Simulation summary

Crystal	Symmetry	Theory	Result
BiGaLa$_{2}$	Cmcm, No. 63	r²SCAN+rVV10	nearest neighbours (Ga–Ga) 2.80 Å; nearest neighbours (La–Bi) 3.24 Å
BiCu3Ni4O12	Im-3	r²SCAN+U	nearest neighbours (Cu–O) 1.86 Å; nearest neighbours (Ni–O) 1.94 Å; nearest neighbours (Bi–O) 2.57 Å
Hg$_{2}$Ag$_{2}$Te$_{3}$O$_{12}$	P2$_{1}$/c, No. 14	r2SCAN	nearest neighbours (Te–O) 1.85 Å; nearest neighbours (Hg–O) 2.06 Å; nearest neighbours (Ag–O) 2.35 Å
SnPd$_{6}$Y	P4/mmm, No. 123	r2SCAN	nearest neighbours (Pd–Pd) 2.80 Å; nearest neighbours (Pd–Sn) 2.80 Å; nearest neighbours (Y–Pd) 2.88 Å